DFT results

| Compound | Space group | Functional | Remark | Result |
|---|---|---|---|---|
| rhombohedral Ga2InRuSc4 | #166 | r²SCAN | - | energy above hull 57 meV/atom; cohesive energy 4.42 eV/atom; states at Fermi level 0.40 per eV per atom; unenhanced Sommerfeld coefficient 7.52 mJ/(mol K²); density 5.88 g/cm³ |
| amorphous Si-Al-O-N (cation ratio Si:Al = 85:15, N/(N+O) = 0.5) | - | r²SCAN+rVV10 | a learned potential made the glass | vibrational entropy at 300 K 1.38 k_B per atom; zero-point energy 107 meV/atom |
| Ca3WO6 | R-3 | r²SCAN | - | vibrational entropy (50 K) 10 J/(mol K); vibrational entropy (100 K) 41 J/(mol K); vibrational entropy (200 K) 121 J/(mol K); vibrational entropy (298 K) 191 J/(mol K); vibrational entropy (600 K) 342 J/(mol K); vibrational entropy (1000 K) 464 J/(mol K) |
| tetragonal Cu2RhTa | #119 | r²SCAN | - | energy above hull 64 meV/atom; cohesive energy 5.50 eV/atom; states at Fermi level 0.51 per eV per atom; unenhanced Sommerfeld coefficient 4.84 mJ/(mol K²); density 12.59 g/cm³; formation energy with spin-orbit coupling -0.208 eV/atom |